Computed values

ordered VSi0.5Ge0.5O2 (space group R-3m), SL with (m, n) = (1, 1) by r2SCAN meta-GGA => density 5.251 g/cm³, mean distance to the nearest neighbour 1.929 Å, lattice constant a 2.769 Å, lattice constant c 38.08 Å, mean distance from Ge to its 2 nearest neighbours 2.160 Å, mean distance from Si to its 2 nearest neighbours 1.796 Å
BaCoN (space group Cmcm) by DFT (PBEsol) => density 5.79 g/cm³, energy above competing phases 50 meV/atom, states at Fermi level 0.19 per eV per atom
alpha′-Ag3In (space group Pm-3m) by r²SCAN+rVV10 => density 10.13 g/cm³, energy above competing phases 13 meV/atom, cohesive energy 3.09 eV/atom, states at Fermi level 0.28 per eV per atom
antifluorite K2S by DFT (PBEsol) => density 1.875 g/cm³, mean distance to the nearest neighbour 3.165 Å, lattice constant a 7.310 Å, mean distance from the K site to its 4 nearest neighbours 3.165 Å [lab value: density = 1.74 g/cm³ (cubic, 298 K), a = 7.39 Å (fluorite, X-ray diffraction)]